DFT results

| Compound | Symmetry | Functional | Formation energy from the elements [eV per atom] |
|---|---|---|---|
| Ba2PN3 | P-1 | DFT-r2SCAN | -1.11 |